{"compound": "C₁₂H₁₅ClO₃S", "space_group": "C2", "method": "r²SCAN+rVV10", "E_hull [meV per atom]": 225, "crystal binding energy relative to isolated atoms [eV/atom]": 4.60, "density [g/cm3]": 1.49}
{"compound": "Ba₂Ir₄Sn₅", "space_group": "Cmcm", "method": "r²SCAN", "E_hull [meV per atom]": 0.0, "crystal binding energy relative to isolated atoms [eV/atom]": 4.96, "density [g/cm3]": 10.14, "DFT+SOC formation energy [eV/atom]": -0.499}